DFT (PBEsol) gives GeIrMnMo (space group F4̄3m) ([001] axis strained uniaxially by +1%) (remark: doubtful) an orbital part of the moment on the most strongly magnetic element of 0.056 Bohr magnetons, an E(ε) − E(0) of 0.835 meV per atom and a uniaxial normal stress (compression negative) of 2.000 GPa. DFT (r2SCAN) predicts that O₅TaV (space group P4/n) has an average electron effective mass of 1.00 m₀. hybrid DFT (HSE06) gives In₂O₇Ti₂ (space group C2/m) (-3% (001) biaxial strain) a wavenumber of the lowest-lying optical phonon at the Brillouin zone centre (negative if imaginary) of 94.68 cm-1. PET-OMat-S (machine-learned potential) gives Al₂CuRu (space group P4/mmm) (m/n superlattice, m = 1, n = 1) a polycrystalline shear modulus in the Voigt-Reuss-Hill approximation of 86.49 GPa, an aggregate Young's modulus Y (VRH) of 218.5 GPa, a Poisson's ratio (Hill) of 0.263, a polycrystalline longitudinal elastic wave velocity v_l of 6.309 km/s, a transverse sound velocity v_t of the polycrystalline aggregate of 3.576 km/s and an elastic-constant Debye temperature T_D of 498.2 K. r²SCAN with HSE06 band edges predicts that a Ga atom occupying a Si lattice site (GaSi) in B₁₂MgSi₂ (space group Pnma) (4c (0.08, 0.25, 0.87)) has a ZPL energy for electron capture by the 0 charge state of 1.47 eV, a structural relaxation energy after a defect of charge 0 captures an electron of 0.33 eV, a mean phonon energy ħω for electron capture at q = 0 of 69 meV, a lower bound on the HR factor for electron capture at charge 0 of 4.7, a classical nonradiative multiphonon (NMP) barrier for electron capture in charge state 0 of 0.99 eV and an emission peak energy for radiative electron capture in charge state 0 of 1.14 eV. DFT (r2SCAN) gives Mg₂O₈P₂Sr (space group P3̄) an averaged Sr self-IFC of 96 N/m, an averaged Mg self-IFC of 220 N/m, an averaged P self-IFC of 1051 N/m and an averaged O self-IFC of 351 N/m. rVV10 predicts that Sb4SeTe5 (space group R3m) has a calculated E_LUMO − E_HOMO of 0.106 eV. r²SCAN+rVV10 predicts that SbSnY₂ (space group Cmcm) has a calculated E_g (with SOC) of 0.00 eV. DFT (r2SCAN) gives F₈Rb₃Ti (space group Cmcm) a mean Bader charge on rubidium atoms of 0.93 e, a mean Bader charge on titanium atoms of 2.54 e and a mean Bader charge on fluorine atoms of -0.67 e. MACE-MPA-0+D3(BJ) (machine-learned potential) gives AlLa₂LuO₆ (space group I4/m) a heat of formation of -3.64 eV per atom. DFT (r2SCAN) gives Ca₄Cu₂Zn₃ (space group C2/m) an interband ε_2 at 3 eV of 3.9 and an interband ε_2 at 5 eV of 3.3. DFT (r2SCAN) gives Cu2MoO5 (space group C2/m) a Pugh's ratio B/G of 3.04, a longitudinal wave velocity of 4.42 km/s, a transverse sound velocity of 2.11 km/s, a mean sound velocity v_m of 2.38 km/s, a characteristic Debye temperature Θ of 299 K and a minimum lattice thermal conductivity of 0.86 W/m·K. r²SCAN+rVV10 gives rhombohedral IrF₃(101̄4) on cubic CdS(110) a separation work of 2.04 J/m2, a minimum distance across the interface d_min of 2.16 Å and an interfacial dipole shift of 1.67 eV. Experiment gives FeF2 (P42/mnm) a formation enthalpy of -744 kJ/mol, or -2.57 eV/atom. revPBE+D3 gives rutile-type iron(II) fluoride (remark: D3 may have made this false) a heat of formation of -1.89 eV per atom. hybrid DFT (HSE06) gives Na₂O₆PoZr (space group R3̄) a calculated energy band gap of 2.65 eV. DFT (r2SCAN) predicts that Fe₂OS₂Sr(021) (space group Pmmn) has a surface energy γ of 0.63 J/m2.